Simulation summary

Al2Co3Si3O12 (space group No. 230) (at 300 K) was studied in r²SCAN+U, where its third- to second-order force ratio F3/F2 in percent at classical thermal displacements equals 12, its Γ_4ph as a percentage of Γ_total for heat-carrying phonons equals 13 and its Wigner coherence term as a percentage of total κL equals 60.
Within r²SCAN+rVV10 with HSE06 band edges, a vacancy on the Sc sublattice in Sc2CF2 (space group No. 164) is found to have a (−3/−2) level relative to the valence band maximum of 1.19 eV and a (−3/−2) level's depth below the conduction band minimum of 0.67 eV.
A neutral vacancy on the Mo sublattice (site 1 of 2) in Mo2WCr3C6 (space group No. 156) (48-atom cell) was studied in optB86b-vdW, where its electronic DOS in a window of about ±0.4 eV centered on the Fermi energy equals 0.346 states/eV per atom.
Within r²SCAN+U, CrCdF6 (space group No. 148) is found to have a formation enthalpy of -2.60 eV atom⁻¹.
Within HSE06 + spin-orbit coupling, the Hg0.6875Cd0.3125Te–Hg0.375Cd0.625Se0.625Te0.375 heterointerface, pseudomorphic on CdTe(001) is found to have a conduction band discontinuity ΔEc (positive if higher in Hg0.375Cd0.625Se0.625Te0.375) of -0.0186 eV, a valence band discontinuity ΔEv (positive if higher in Hg0.6875Cd0.3125Te) of 0.306 eV, a calculated bandgap of Hg0.6875Cd0.3125Te of 0.105 eV and a calculated bandgap of Hg0.375Cd0.625Se0.625Te0.375 of 0.393 eV.
Within r²SCAN, Cu4PdLa (space group No. 216) is found to have a plasma frequency of 4.19 eV, a Fermi velocity vF (rms) of 4.01 ×10⁵ m/s and a ρλ of 12.5 ×10⁻¹⁶ Ω m².
Experiment gives AlSeI (monoclinic, P21/m) a density of 3.3 g/cm³. AlSeI (space group No. 29) was studied in r²SCAN+rVV10, where its ΔE_hull equals 8 meV per atom, its cohesive energy (E_coh) equals 3.53 eV atom⁻¹, its mass per unit volume equals 3.97 g/cc and its formation energy E_f calculated with spin–orbit coupling (SOC) equals -0.890 eV atom⁻¹.
Within HSE06, CuTaO3F (space group P-1) is found to have a calculated energy band gap of 4.21 eV.
a-SiZrOxNy (Si:Zr = 89:11, O:N = 80:20) was studied in r²SCAN+rVV10 (remark: a learned potential made the glass), where its optical dielectric constant equals 2.80 and its ε_static equals 6.27.
Within r²SCAN+rVV10, TaAs(001) (I41md) on top of Nb3S4(11-20) (P63/m) is found to have a shortest film–substrate distance of 2.28 Å.
Within r²SCAN, TiThCeN4 (space group No. 63) is found to have a ΔE_hull of 34 meV per atom, a cohesive energy (E_coh) of 6.53 eV atom⁻¹, a mass per unit volume of 8.35 g/cc and a formation energy E_f calculated with spin–orbit coupling (SOC) of -1.713 eV atom⁻¹.
InSiTe3 (space group No. 162) was studied in rev-vdW-DF2, where its magnetic moment equals 0.00 μB/atom.
Li on Zn's site in BaZn2Si2O7 (space group Cmcm) was studied in r²SCAN with HSE06 band edges (remark: further charges may be stable), where its ZPL position for electron capture by a center of charge 0 equals 3.82 eV, its relaxation energy E_rel (electron capture, initial charge 0) equals 1.30 eV, its average vibrational quantum for electron capture by a centre of charge 0 equals 74 meV, its lower bound on the Huang–Rhys factor S for electron capture in charge state 0 equals 17.6, its classical NMP barrier (e⁻ capture, initial charge state 0) equals 1.22 eV and its peak emission energy Eem for electron capture at charge 0 (if radiative) equals 2.52 eV.
Mn3Cr2SbP6O24 (space group No. 1) was studied in r²SCAN+U, where its atomic volume equals 12.1 Å³ per atom.
Cu4Ca3CsCl12 (space group No. 155) was studied in r²SCAN+U+rVV10, where its plasma frequency equals 0.30 eV, its Fermi velocity vF (rms) equals 0.33 ×10⁵ m/s, its ρλ equals 218 ×10⁻¹⁶ Ω m², its minimum plasma frequency equals 0.14 eV, its largest intraband plasma frequency equals 0.35 eV and its best-axis ρλ equals 162 ×10⁻¹⁶ Ω m².
Ru4Cu3O12 (space group No. 204) was studied in r²SCAN+U, where its interband contribution to ε2 at 3 eV equals 7.3 and its interband contribution to ε2 at 5 eV equals 7.1.
The (001) surface of BaV2(P2O7)2 (space group P-1) (ending in O over PO) was studied in r²SCAN+U, where its surface energy γ equals 0.74 J m⁻².
Within r²SCAN, NiRu2Pt2 (space group I4/mmm) is found to have a ħω_p (intraband, unscreened) of 6.57 eV, a minimum unscreened plasma energy over polarizations of 4.96 eV, a plasmonic FOM (−Re ε/Im ε) at 633 nm of 0.62, a total solar absorptance of an opaque surface of 23 %, a daylight transmittance of a 10 nm film of 10 % and a hyperbolic window width of 0.00 eV.
SnRh2La4 (space group No. 9) was studied in r²SCAN, where its 5s-projected electron count per Sn site in the occupied bands equals 1.4, its occupied Sn 5s band center relative to the Fermi level equals -7.26 eV, its 5p-projected electron count per Sn site in the occupied bands equals 2.9 and its occupied Sn 5p band center relative to the Fermi level equals -1.86 eV.
Within r²SCAN, Al3Ra3N5(10-1) (space group No. 15) (remark: may be polar) is found to have a surface energy γ of 0.81 J m⁻².
Within HSE06, Mo2WN6 (space group No. 63) is found to have a calculated direct gap Eg^dir of 1.51 eV.
Within r²SCAN, YRb3Br6 (space group No. 148) is found to have an atomic volume of 41.3 Å³ per atom.
Within r²SCAN, MoSnCa2O6 (space group No. 14) is found to have an electron effective mass m* along a direction tilted 18° from the reciprocal axis a* of 2.3 m_e, an electron mass parallel to the b-axis of 5.4 m_e and an electron mass 18° off the c-axis of 20 m_e.
Ir5Rh3 (space group No. 25) was studied in r²SCAN, where its elastic stiffness constant C11 equals 656 GPa, its elastic stiffness constant C12 equals 145 GPa, its elastic stiffness constant C13 equals 231 GPa, its elastic stiffness constant C22 equals 653 GPa, its elastic stiffness constant C23 equals 230 GPa and its elastic stiffness constant C33 equals 555 GPa.